{"formula": "Mn-Fe-Pd compound MnFe3Pd", "sg": "#107", "xc": "LDA (VWN)", "theoretical band gap Eg [eV]": 0.00}
{"formula": "CuMnTiS4", "sg": "Imma", "xc": "r2SCAN meta-GGA", "remark": "metallic, and in good metals electrons carry most of the heat", "bulk-to-shear modulus ratio": 2.56, "longitudinal speed of sound [km s⁻¹]": 5.83, "transverse acoustic velocity [km s⁻¹]": 2.96, "average elastic wave velocity vm [km s⁻¹]": 3.31, "Debye temp. [K]": 378, "amorphous limit of the lattice thermal conductivity [W m⁻¹ K⁻¹]": 0.96}
{"formula": "Fm-3m Al(100) on Fm-3m Ba2MgWO6(110), fit 4", "xc": "r2SCAN+rVV10", "minimum atom–atom distance between film and substrate [Å]": 1.94, "interface dipole [eV]": 1.29}
{"formula": "RbDyS2", "sg": "R-3m", "case": "self-trapped electron", "xc": "r2SCAN+rVV10", "remark": "no self-trapped carrier was found", "trapping energy E_trap [eV]": 0.00}
{"formula": "full-Heusler Ni2HfSn", "sg": "Fm-3m", "xc": "r2SCAN meta-GGA", "D_calc [g/cm^3]": 11.44, "signed distance to the hull of all other phases (positive above) [meV per atom]": 74, "atomization energy per atom [eV per atom]": 5.21, "density of states at the Fermi energy [per eV per atom]": 0.47, "measured": "density = 11.35 g/cm³ (AlCu2Mn type, powder, X-ray density)"}
{"formula": "yttrium tungsten boride YWB4", "sg": "#55", "case": "at a temperature of 300 K", "xc": "r2SCAN meta-GGA", "a-axis lattice thermal conductivity of a single 100 nm grain [W m⁻¹ K⁻¹]": 13, "lattice thermal conductivity along the b axis within a single 100 nm grain [W m⁻¹ K⁻¹]": 11, "lattice thermal conductivity κL of an individual 100 nm crystallite along the c axis [W m⁻¹ K⁻¹]": 16}
{"formula": "YRh2", "sg": "Fd-3m", "xc": "r2SCAN meta-GGA", "E_coh [eV per atom]": 5.77}
{"formula": "silver copper fluoride AgCuF3", "sg": "#74", "xc": "r2SCAN meta-GGA", "theoretical band gap Eg [eV]": 0.00}
{"formula": "TiO4S", "sg": "#82", "xc": "r2SCAN+U+rVV10", "magnetization M [μ_B/atom]": 0.00}
{"formula": "Sn2TaNbO7", "sg": "Cm", "case": "+3% uniaxial strain along [001]", "xc": "r2SCAN meta-GGA", "remark": "without LO-TO splitting", "ω_max(Γ) [cm⁻¹]": 839}
{"formula": "LiYF4", "sg": "I41/a", "case": "no spin", "xc": "r2SCAN+U", "D_calc [g/cm^3]": 4.00, "measured": "LiYF4 (scheelite, I41/a): density = 3.99 g/cm³ (300 K)"}
{"formula": "Na(C2H5O2N)(NO3)", "sg": "#9", "case": "CB electrons", "xc": "HSE06+SOC", "Seebeck coefficient S at T = 900 K and doping concentration 1e+18 cm⁻³ [μV K⁻¹]": -769, "Seebeck coefficient S at T = 900 K and doping concentration 1e+19 cm⁻³ [μV K⁻¹]": -570, "Seebeck coefficient S at T = 900 K and doping concentration 1e+20 cm⁻³ [μV K⁻¹]": -372, "Seebeck coefficient S at T = 900 K and doping concentration 1e+21 cm⁻³ [μV K⁻¹]": -170}